r²SCAN predicts that La2Mn2Co15 (space group R-3m, no. 166) has a site moments (La) of -0.26 μB and a site moments (Mn) of 3.52 μB.
r²SCAN predicts that MgO (space group R-3m, no. 166) (T/K = 300) has a lattice thermal conductivity (a) of 23 W/(m K), a lattice thermal conductivity (b) of 23 W/(m K) and a lattice thermal conductivity (c) of 15 W/(m K). Experimentally, MgO (Fm-3m) has a thermal conductivity of 37.7 W/(m K) (298 K). Experimentally, MgO (cubic, Fm-3m) has a thermal conductivity of 36 W/(m K).
HSE06 + SOC predicts that electrons in w-BN (space group P63mc) has a Seebeck coefficient at 300 K (doping 1e+18 per cm³) of -437 μV/K, a Seebeck coefficient at 300 K (doping 1e+19 per cm³) of -244 μV/K and a Seebeck coefficient at 300 K (doping 1e+20 per cm³) of -86 μV/K.
HSE12s gives ordered LaAl0.5In0.5O3 (space group R-3, no. 148) an onset of strong absorption (10 per μm) of 6.556 eV, a reflectance at 589 nm of 11.25 %, a refractive index at 589 nm of 2.009, an extinction coefficient at 589 nm of 0.000, a refractive index at 193 nm of 2.749 and an extinction coefficient at 193 nm of 0.042.
r²SCAN gives Sr2Pt4GeSb3 (space group P-4m2) a density of 10.3 g/cm³.
r2SCAN+U predicts that LiCo(CO3)2 (space group R-3, no. 148) has a hole mass (in the ab plane) of 2.9 m_e and a hole mass (along c) of 3.5 m_e.
PET-OMat-S (machine-learned potential) predicts that WCo3Si4 (space group R3, no. 146) (remark: without LO-TO splitting) has a top optical phonon of 437 cm-1.
EV93 gives an O-for-S substitution in ordered Sb2S0.5Se0.5Te2 (space group R3m, no. 160) (sublattice concentration 1/4) a calculated gap between filled and empty levels of 0.178 eV.
WC gives Pd6Ge2Si (space group P-62m) (on the lattice of Ni6Ge2Si) a density of states within about 0.2 eV of the Fermi level of 0.190 states/eV per atom.
r²SCAN predicts that Ca3Ni2O7 (space group Cmc21, no. 36) has a calculated band gap of 0.10 eV.
r²SCAN predicts that TiCo6Sn6 (space group P6/mmm, no. 191) has a states at Fermi level with spin-orbit coupling of 0.40 per eV per atom.
r²SCAN gives Sr2PtGe2 (space group C2/m) a volume of 25.1 Å³/atom.
HSE06 gives ErFe3(BO3)4 (space group R32) (remark: 4f moments left out) a sizes of the largest moments within atomic spheres (Fe) of 4.08 μB.
r2SCAN+rVV10 predicts that KEuSiSe4 (space group P21/m, no. 11) has a nearest neighbours (Si–Se) of 2.23 Å, a nearest neighbours (Eu–Se) of 3.00 Å and a nearest neighbours (K–Se) of 3.33 Å.
r²SCAN gives InGaSnO5 (space group Pnma, no. 62) a density of 6.11 g/cm³, an energy above competing phases of 92 meV/atom and a cohesive energy of 4.68 eV/atom.
r2SCAN+U predicts that SrMoO3 (space group P4/mmm, no. 123) has a mean Bader basin volume (Sr) of 16.3 Å³, a mean Bader basin volume (Mo) of 10.0 Å³ and a mean Bader basin volume (O) of 12.7 Å³.
PBEsol predicts that YScNi2Al4 (space group Amm2, no. 38) (remark: without LO-TO splitting) has a top optical phonon of 386 cm-1.
r²SCAN predicts that SrLaSi3 (space group Cmcm, no. 63) has a volume of 23.8 Å³/atom.
LDA gives neutral antisite Sc on the Y sublattice in YSc4 (space group C2/m, no. 12) (30-atom supercell) a density of states within about 0.4 eV of the Fermi level of 1.883 states/eV per atom.
r²SCAN gives Ca5Al2P6 (space group Pbam) (at 600 K) a lattice thermal conductivity of 2.3 W/(m K), an isotopically pure lattice thermal conductivity of 2.3 W/(m K), a lattice thermal conductivity in 100 nm grains of 1.9 W/(m K), a lattice thermal diffusivity of 1.3 mm²/s, an isochoric heat capacity of 1.83 MJ/(m³ K) and a heat capacity weighted anharmonic linewidth percent of frequency of 3.2.
r2SCAN+rVV10 gives wurtzite CdSe (space group P63mc) a field gradient Vzz (Cd) of 0.23 ×10²¹ V/m², a field gradient's asymmetry (Cd) of 0.00, a field gradient Vzz (Se) of 0.169 ×10²¹ V/m² and a field gradient's asymmetry (Se) of 0.00.
r²SCAN predicts that Cs2ZnPdF6 (space group Fm-3m, no. 225) has a mean spins with what they induce (Pd) of 2 μB.
r2SCAN+U predicts that Fe2MoO6 (space group P21/c) has a density of 4.44 g/cm³ and an energy above competing phases of 72 meV/atom.
r²SCAN predicts that La4RuAg2 (space group C2/m) has a bulk modulus of 35 GPa.